| Compound | Symmetry | Method | Electronic contribution to the dielectric constant | min. optical phonon freq. (Γ point) [cm⁻¹] | Highest Γ-point phonon frequency including LO–TO splitting [cm⁻¹] |
|---|---|---|---|---|---|
| MoB₂O₆ | C2 | DFT-HSE06 | 2.61 | 63 | 1523 |